Simulation summary

chromium tin molybdenum oxide (CrSnMoO6) in P42nm, tetragonal (at 600 K) was studied in r²SCAN+U, where its frequency at 50% cumulative lattice thermal conductivity equals 83 cm^-1 and its frequency at 90% cumulative lattice thermal conductivity equals 225 cm^-1. CuGa2AsSe2 in I-4m2, tetragonal (at 600 K) was studied in r2SCAN, where its frequency at 50% cumulative lattice thermal conductivity equals 37 cm^-1 and its frequency at 90% cumulative lattice thermal conductivity equals 94 cm^-1. barium palladium selenide (Ba6PdSe5) in C2/m, monoclinic (at 600 K) was studied in r²SCAN+rVV10, where its frequency at 50% cumulative lattice thermal conductivity equals 41 cm^-1 and its frequency at 90% cumulative lattice thermal conductivity equals 89 cm^-1. Within r²SCAN+rVV10, lanthanum magnesium antimonide (LaMg3Sb3) in R-3, rhombohedral (at 300 K) is found to have a frequency at 50% cumulative lattice thermal conductivity of 34 cm^-1 and a frequency at 90% cumulative lattice thermal conductivity of 82 cm^-1. Within r²SCAN+rVV10, rubidium sodium protactinium telluride (Rb2NaPaTe4) in P2/m, monoclinic (at 300 K) is found to have a frequency at 50% cumulative lattice thermal conductivity of 33 cm^-1 and a frequency at 90% cumulative lattice thermal conductivity of 75 cm^-1. yttrium tantalum oxide (Y3TaO7) in P-1, triclinic (at 300 K) was studied in r2SCAN, where its frequency at 50% cumulative lattice thermal conductivity equals 52 cm^-1 and its frequency at 90% cumulative lattice thermal conductivity equals 234 cm^-1. Within r2SCAN, calcium bismuth oxide (CaBiO3) in R3, rhombohedral (at 300 K) is found to have a frequency at 50% cumulative lattice thermal conductivity of 43 cm^-1 and a frequency at 90% cumulative lattice thermal conductivity of 156 cm^-1. α-Zr in P63/mmc (at 600 K) was studied in r2SCAN, where its frequency at 50% cumulative lattice thermal conductivity equals 111 cm^-1 and its frequency at 90% cumulative lattice thermal conductivity equals 149 cm^-1. BaCu2F7 in C2/c (at 300 K) was studied in r2SCAN, where its frequency at 50% cumulative lattice thermal conductivity equals 45 cm^-1 and its frequency at 90% cumulative lattice thermal conductivity equals 139 cm^-1. Ba2CuO2Br in R-3m, rhombohedral (at 300 K) was studied in r²SCAN+rVV10, where its frequency at 50% cumulative lattice thermal conductivity equals 50 cm^-1 and its frequency at 90% cumulative lattice thermal conductivity equals 89 cm^-1. warwickite-type MgGaO(BO3) (at 300 K) was studied in r2SCAN, where its frequency at 50% cumulative lattice thermal conductivity equals 83 cm^-1 and its frequency at 90% cumulative lattice thermal conductivity equals 248 cm^-1. TbB3O6 in Pbcn (at 300 K) was studied in r2SCAN, where its frequency at 50% cumulative lattice thermal conductivity equals 78 cm^-1 and its frequency at 90% cumulative lattice thermal conductivity equals 509 cm^-1. cobalt iron aluminum oxide (CoFeAlO4) in P4122, tetragonal (at 300 K) was studied in r²SCAN+U, where its frequency at 50% cumulative lattice thermal conductivity equals 75 cm^-1 and its frequency at 90% cumulative lattice thermal conductivity equals 130 cm^-1. Within r2SCAN, Ga2AlCrS6 in C2/c (at 600 K) is found to have a frequency at 50% cumulative lattice thermal conductivity of 51 cm^-1 and a frequency at 90% cumulative lattice thermal conductivity of 104 cm^-1. NaLi2AsO4 in Pmn21, orthorhombic (at 300 K) was studied in r2SCAN, where its frequency at 50% cumulative lattice thermal conductivity equals 66 cm^-1 and its frequency at 90% cumulative lattice thermal conductivity equals 224 cm^-1. Sr4SeS3 in P4/mmm, tetragonal (at 300 K) was studied in r²SCAN+rVV10, where its frequency at 50% cumulative lattice thermal conductivity equals 60 cm^-1 and its frequency at 90% cumulative lattice thermal conductivity equals 129 cm^-1.